Computed values

| Formula | Symmetry | System | Functional | Remark | Result |
|---|---|---|---|---|---|
| CH3N3O2S | P-1 | at 1 GPa | rVV10 | without LO-TO splitting | top optical phonon 3101 cm⁻¹ |
| glassy Ta23.5Hf5.9O70.6 | - | - | r2SCAN with HSE06's shift | a learned potential made the glass | calculated Tauc gap 4.755 eV; refractive index at 633 nm 2.086 |
| VTiPb2O6 | I4mm, no. 107 | - | r2SCAN+rVV10 | - | net moment 0.00 μB per atom |
| Ir2TaTiLa | I-4m2, no. 119 | - | DFT (r2SCAN) | - | mean interband ε2 from 800 to 2500 nm 26 |
| Pb2NaSbBr8 | P2/m, no. 10 | - | r2SCAN+rVV10 | - | nearest neighbours (Sb–Br) 2.81 Å; nearest neighbours (Pb–Br) 2.92 Å; nearest neighbours (Na–Br) 2.95 Å |
| Ti3C2As | P6_3/mmc, no. 194 | - | DFT (r2SCAN) | - | energy of formation -1.01 eV per atom |
| SiP2Se6 | R3, no. 146 | - | r2SCAN and r2SCAN+rVV10 | signs depend on the cell's orientation | ions' part of the Pockels coefficient (r22) 0.45 pm/V; ions' part of the Pockels coefficient (r33) 0.00 pm/V; ions' part of the Pockels coefficient (r41) 0.44 pm/V; ions' part of the Pockels coefficient (r11) 0.08 pm/V; ions' part of the Pockels coefficient (r13) -0.06 pm/V; ions' part of the Pockels coefficient (r51) -0.01 pm/V |
| chalcopyrite CdGeAs2 | I-42d | - | HSE06 + spin-orbit coupling | - | undoped Seebeck coefficient (a, 300 K) -687 μV/K; undoped Seebeck coefficient (a, 600 K) -337 μV/K; undoped Seebeck coefficient (a, 900 K) -220 μV/K; undoped Seebeck coefficient (c, 300 K) -416 μV/K; undoped Seebeck coefficient (c, 600 K) -308 μV/K; undoped Seebeck coefficient (c, 900 K) -220 μV/K |
| yttrium diselenide | P2_1/c, no. 14 | - | DFT (r2SCAN) | - | gap slope with pressure -62.1 meV/GPa; calculated gap slope with log volume 4.59 eV; calculated least direct gap slope with log volume 2.82 eV; hydrostatic bulk modulus 74.0 GPa |
| Pd(111) on HfO2(−111) (baddeleyite structure) | - | - | r2SCAN+rVV10 | this method failed a lab check: a work of adhesion's change between two substrates | work of separation 1.30 J/m²; work of adhesion (at most twice the metal's surface energy) 1.30 J/m²; contact angle 108 degrees |
| FeLiRb2H6 | P-3m1, no. 164 | - | DFT (r2SCAN) | - | energy above hull 0.0 meV/atom; cohesive energy 2.45 eV/atom; density 2.78 g/cm³ |
| B2 HfRu | Pm-3m | - | DFT (r2SCAN) | - | superconducting temperature at other mu star (0.10) 0.00 K; superconducting temperature at other mu star (0.16) 0.00 K |